DFT results

According to r2SCAN, YRh2Zn4 (space group P42/mnm) has a principal component of the electric field gradient at the yttrium site of -5.65 ×10²¹ V/m², a η of the EFG at Y of 0.46, a principal component of the electric field gradient at the rhodium site of 8.05 ×10²¹ V/m², a η of the EFG at Rh of 0.96, a principal component of the electric field gradient at the zinc site of 5.21 ×10²¹ V/m² and a η of the EFG at Zn of 0.48.

According to r2SCAN, a SrZnCr2O8(11-212) slab (space group R-3) (2 O (out of SrZnCr2O8) termination above SrZnCr2O6 (out of SrZnCr2O8) and SrZnCr2O8) has an outward displacement of the outermost O atoms relative to the slab centre of -0.10 Å.

At the r2SCAN level, Ba2MoO3F4 (space group Cc) (remark: signs depend on the cell's orientation) shows a piezo constant e31 of 0.25 C/m2, a piezo constant e32 of -0.03 C/m2, a piezo constant e33 of 0.93 C/m2 and a piezo constant e35 of -0.64 C/m2.

According to r2SCAN, ScCoRu (space group Imma) has a principal component of the electric field gradient at the scandium site of 0.96 ×10²¹ V/m², a η of the EFG at Sc of 0.98, an unsigned quadrupole coupling constant (QCC) of Sc of 5.08 MHz, a highest-frequency Sc NQR line of 0.976 MHz, a principal component of the electric field gradient at the cobalt site of 1.68 ×10²¹ V/m² and a η of the EFG at Co of 0.90.

At the r2SCAN level, CoMnS3 (space group P-1) shows a B/G of 1.67, a vl of 4.95 km s⁻¹, a transverse sound velocity of 2.85 km s⁻¹, a vm of 3.17 km s⁻¹, a characteristic Debye temperature Θ of 371 K and a lower limit of lattice thermal conductivity of 0.92 W/m·K.

At the r2SCAN level, Zr9Ni11 (space group I4/m) shows a mean Bader atomic volume of zirconium of 14.0 Å3 and a mean Bader atomic volume of nickel of 17.4 Å3.

At the r2SCAN level, AgAlSeS (space group Cc) shows a frequency of the strongest IR mode of 434 cm⁻¹, an integrated IR intensity (strongest peak) of 365 km/mol, a total IR intensity of 1284 km/mol and a frequency of the highest polar LO mode of 478 cm⁻¹.

At the r2SCAN+rVV10 level, Rb2KNpCl6 (space group P21/c) shows a NN Np–Cl separation of 2.73 Å, a NN K–Cl separation of 3.02 Å and a NN Rb–Cl separation of 3.24 Å.

At the r2SCAN level, Ra3Cm2MoO9 (space group P-3m1) shows an energy above the convex hull of 0.0 meV per atom, a cohesive energy per atom of 5.86 eV per atom, a ρ of 9.31 g/cm³, a total moment μ_tot of 0.00 μB per formula unit and a ΔEf with SOC of -2.974 eV per atom.

According to PBEsol, RbBa2AgBr6 (space group R3) has a calculated lowest direct bandgap of 3.077 eV.

At the r2SCAN+rVV10 level, Na3Np2PuSe6 (space group C2/m) shows a conduction-band density-of-states effective mass of 6.9 mₑ, an effective density of states at the conduction band edge at 300 K of 4.5e+20 per cm³, a separation between the lowest conduction band and the next one of the same spin of 0.00 eV, an energy offset to the CBM of the other spin channel of 0.80 eV, a hole mass of 1.7 mₑ and a hole DOS mass mdh of 2.7 mₑ.

At the TM level, PtMg7 (space group Fm-3m) shows a D(E) averaged from about 0.2 eV below to about 0.2 eV above EF of 0.374 states/eV per atom.